Simulation summary

AlNaO2 (space group P41212) | DFT-r2SCAN | rms displacement at 298 K (Na, c) 0.099 Å | rms displacement at 298 K (Na, perpendicular to c) 0.139 Å | rms displacement at 298 K (Al, c) 0.071 Å | rms displacement at 298 K (Al, perpendicular to c) 0.075 Å | rms displacement at 298 K (O, c) 0.086 Å | rms displacement at 298 K (O, perpendicular to c) 0.102 Å
Co2V3 (space group P4/mmm) | PET-OMat-S (machine-learned potential) | shear modulus (Hill average) 59.21 GPa | Young's modulus (Hill average) 160.9 GPa | elastic constant C11 244.1 GPa | elastic constant C12 162.3 GPa | elastic constant C13 163.8 GPa | elastic constant C33 239.2 GPa